DFT results

With r2SCAN+U, we obtain for the strontium lanthanum manganese oxide SrLaMn2O6 [#121] an E_above_hull of 0.0 meV/atom, a D(E_F) of 0.11 per eV per atom, a bare linear specific-heat coefficient γ_b of 2.7 mJ/(mol K²) and a density of 6.24 g/cc. As measured, La0.5Sr0.5MnO3 (alloy, rhombohedral perovskite, R-3c) has a density of 6.24 g/cm³ (powder XRD Rietveld).
With r²SCAN, we obtain for the tantalum niobium oxide Ta12NbO33 [#5] an E_above_hull of 25 meV/atom, an E_coh of 7.27 eV/atom, a D(E_F) of 0.16 per eV per atom, a bare linear specific-heat coefficient γ_b of 17.9 mJ/(mol K²), a density of 7.29 g/cc and a formation energy per atom including spin-orbit coupling of -3.014 eV/atom.
With r²SCAN, we obtain for the silver palladium telluride AgPdTe [#129] an E_above_hull of 62 meV/atom, an E_coh of 3.27 eV/atom, a D(E_F) of 0.46 per eV per atom, a bare linear specific-heat coefficient γ_b of 3.27 mJ/(mol K²), a density of 9.17 g/cc and a formation energy per atom including spin-orbit coupling of -0.184 eV/atom.
With r²SCAN, we obtain for the titanium nitride TiN [#160] an E_above_hull of 105 meV/atom, an E_coh of 6.57 eV/atom, a D(E_F) of 0.17 per eV per atom, a bare linear specific-heat coefficient γ_b of 0.82 mJ/(mol K²) and a density of 5.35 g/cc. Measurements on TiN (B1, Fm-3m) find a Sommerfeld coefficient of 3.3 mJ/(mol K²) (low-temperature specific heat). Measurements on TiN (Fm-3m) find a cohesive energy of 305 kcal/mol and a density of 5.43 g/cm³ (theoretical (fully dense) value).
With r²SCAN, we obtain for intermetallic La2Ag2Au [#38] an E_above_hull of 65 meV/atom, an E_coh of 3.88 eV/atom, a D(E_F) of 0.68 per eV per atom, a bare linear specific-heat coefficient γ_b of 8.00 mJ/(mol K²), a density of 8.84 g/cc and a formation energy per atom including spin-orbit coupling of -0.484 eV/atom.
Calculations on Ba2MnNbS6 [Fm-3m] with r²SCAN yield an E_above_hull of 74 meV/atom, an E_coh of 4.71 eV/atom, a D(E_F) of 0.29 per eV per atom, a bare linear specific-heat coefficient γ_b of 6.9 mJ/(mol K²) and a density of 4.46 g/cc.
Calculations on intermetallic LaPt4ZnAl2 [#166] with r²SCAN yield an E_above_hull of 33 meV/atom, an E_coh of 5.45 eV/atom, a D(E_F) of 0.35 per eV per atom, a bare linear specific-heat coefficient γ_b of 6.72 mJ/(mol K²), a density of 12.23 g/cc and a formation energy per atom including spin-orbit coupling of -1.006 eV/atom.
Calculations on Ta6CN2 [#162] with r²SCAN yield an E_above_hull of 21 meV/atom, an E_coh of 8.12 eV/atom, a D(E_F) of 0.30 per eV per atom, a bare linear specific-heat coefficient γ_b of 6.30 mJ/(mol K²), a density of 15.46 g/cc and a formation energy per atom including spin-orbit coupling of -0.914 eV/atom.